N2OTi2 in #36 | PBEsol | incompressibility: 104 GPa
C18H14Cl4CuN4O10 in #2 | r2SCAN+rVV10 | effective density of states for holes at T = 300 K: 4e+20 cm⁻³ | ΔE to next VB (same spin): 0.01 eV | absolute energy difference between the majority- and minority-spin VBMs: 0.03 eV
Br12Ce7Ir in #148 | r2SCAN+U | density of electronic states at ε_F: 0.51 per eV per atom
B2S4Sr in #14, point defect N_S, reduced coordinates (0.47, 0.2, 0.06), position 4e | HSE06 | (0/+1) defect level above the top of the valence band: 0.46 eV | (0/+1) defect level below the bottom of the conduction band: 3.37 eV | (-1/0) defect level above the top of the valence band: 0.69 eV | (-1/0) defect level below the bottom of the conduction band: 3.13 eV
ordered InP0.25Sb0.75 in #38 | r²SCAN | lowest zone-center optical phonon frequency (negative if imaginary): 32.09 cm-1 | Tr(κ_L)/3 at 300 K: 10.04 W/m·K | mean κ_lat of the monoisotopic crystal at T = 300 K: 10.08 W/m·K
Yb2Si in Fm-3m, U: 9, valence: 2 | r2SCAN+U, with Yb²⁺ and U = 9 eV | position of the highest occupied 4f level (r2SCAN+U): -2.3 eV
C2GaMgV4 in #187 | r²SCAN | avg. Bader charge (V): 0.77 e | avg. Bader charge (Ga): -0.66 e | avg. Bader charge (C): -1.86 e
CaNdNi6 in #166 | r²SCAN (remark: 4f moments left out; the magnetic order is undecided) | maximum magnetic moment on an individual atom: 0.39 μB | volume magnetization μ_0M: 0.15 T | magnitude of the spin polarization at the Fermi level: 39 % | magnetic energy difference ΔE = E_other − E_FM (lowest-energy other order): 0.0 meV per magnetic atom
HfNbSi in #62 | r²SCAN | electric field gradient V_zz at Hf: 3.56 ×10²¹ V/m² | electric field gradient asymmetry η at the hafnium nucleus: 0.55 | abs(C_Q) for Hf: 290 MHz | highest-frequency Hf NQR line: 60.2 MHz | electric field gradient V_zz at Nb: -2.12 ×10²¹ V/m² | electric field gradient asymmetry η at the niobium nucleus: 0.84
C2Ca2Ni in #15 | r²SCAN | G: 23.9 GPa | Young's modulus E: 63.8 GPa | Poisson's ratio: 0.34 | theoretical density: 3.17 g cm⁻³ | B: 60.2 GPa
YSc2MgPt4 in R-3m | r²SCAN | ε_2^inter(0.5 eV): 93 | ε_2^inter(0.75 eV): 53 | ε_2^inter(1 eV): 41 | ε_2^inter(1.25 eV): 22 | ε_2^inter(1.5 eV): 16 | ε_2^inter(2 eV): 11
LaMgNi4 in F-43m | r²SCAN (remark: the magnetic order is undecided) | total magnetic moment per atom: 0.1 Bohr magnetons per atom